Calculated properties

orthorhombic C2H3N (acetonitrile) (Cmc2_1) / r2SCAN+rVV10 / average C Bader charge 0.51 e / average H Bader charge 0.11 e / average N Bader charge -1.35 e
monoclinic Ti5Co2 (C2/c) / r²SCAN / average Ti Bader charge 0.96 e / average Co Bader charge -2.41 e
monoclinic MnPt3Al (C2/c) / r²SCAN / average Mn Bader charge 1.03 e / average Pt Bader charge -1.05 e / average Al Bader charge 2.13 e
triclinic NaFe4Mo5O20 (P-1) / r2SCAN+U / average Na Bader charge 0.90 e / average Fe Bader charge 1.70 e / average Mo Bader charge 2.78 e / average O Bader charge -1.08 e
monoclinic C14H8N2O4 (Pc) / r2SCAN+rVV10 / average C Bader charge 0.43 e / average H Bader charge 0.18 e / average O Bader charge -1.22 e / average N Bader charge -1.31 e
tetragonal Ir2HfAl (P4/mmm) / r²SCAN / average Ir Bader charge -1.92 e / average Hf Bader charge 1.86 e / average Al Bader charge 1.99 e
tetragonal Mo2Fe5AlB2 (P4/mbm) / r²SCAN / average Mo Bader charge 0.71 e / average Fe Bader charge -0.41 e / average Al Bader charge 1.89 e / average B Bader charge -0.63 e
tetragonal BaYCoMnO5 (P4mm) / r2SCAN+U / average Ba Bader charge 1.56 e / average Y Bader charge 2.24 e / average Co Bader charge 1.34 e / average Mn Bader charge 1.66 e / average O Bader charge -1.36 e
monoclinic Mg2PtSn2 (C2/m) / r²SCAN / average Mg Bader charge 1.57 e / average Pt Bader charge -2.26 e / average Sn Bader charge -0.43 e
Ce2Fe2O3S2 (I4/mmm) / r²SCAN / average Ce Bader charge 2.10 e / average Fe Bader charge 1.15 e / average O Bader charge -1.32 e / average S Bader charge -1.27 e
tetragonal BaRh2In2 (I4/mmm) / r²SCAN / average Ba Bader charge 1.30 e / average Rh Bader charge -0.78 e / average In Bader charge 0.13 e
cubic Cs4(O2)6Cl (Im-3) / r²SCAN / average Cs Bader charge 0.91 e / average Cl Bader charge -0.87 e / average O Bader charge -0.23 e